rock-salt PbSe [Fm-3m] / LDA / volume of the unit cell (8 atoms): 225.8 Å³